Simulation summary

crystal & space group & method & result \\
\hline
Hf₃Te₅ & C2/m & r²SCAN+rVV10 & cell volume V 924.8 Å³; number of atoms in the cell 32 \\
TaTi₂W₂ & I4/mmm & BEEF-vdW & cell volume V (10 atoms) 168.4 Å³; volume per atom 16.84 Å³ \\
B2 RuTi & - & DFT-PBE & cell volume V 29.24 Å³; number of atoms in the cell 2 \\
BiCuLi₂ & F4̄3m & PET-OMat-S (machine-learned potential) & cell volume V (16 atoms) 278.8 Å³ \\
Br₄CuIn & I4̄ & PET-MAD-S 1.6 (machine-learned potential) & cell volume V 378.0 Å³; number of atoms in the cell 12 \\
Ti2FeCo3Si2 & Pn-3m & DFT-r2SCAN & cell volume V (16 atoms) 185.0 Å³ \\
HoOCl & P4/nmm & DFT-r2SCAN & cell volume V 99.24 Å³; number of atoms in the cell 6 \\
LiZnP & F-43m & DFT-r2SCAN & cell volume V 185.4 Å³; number of formula units Z 4 \\
CaCo₄Nd₂Sr & Pm & DFT-r2SCAN & cell volume V 207.2 Å³; number of formula units Z 1 \\
GaN₃Y₂ & P3m1 & DFT (LDA) & cell volume V (Z = 1) 92.09 Å³ \\
Pd₃Se₄ & C2/m & DFT-r2SCAN & cell volume V (Z = 2) 276.0 Å³ \\
AsCaRh & P6̄m2 & DFT-PBEsol & cell volume V 61.22 Å³; number of atoms in the cell 3 \\
GaSbSn & P3̄m1 & DFT-r2SCAN & cell volume V 187.8 Å³; number of atoms in the cell 6 \\
AgCdCuS₄Sn & I4̄ & DFT-HSE06 & cell volume V 369.0 Å³; number of atoms in the cell 16 \\
Ti5Si3 & P63/mcm & PET-MAD-S 1.6 (machine-learned potential) & cell volume V (16 atoms) 246.3 Å³ \\
S₃SeSn₄ & Imm2 & rev-vdW-DF2 & cell volume V 396.8 Å³; number of formula units Z 2 \\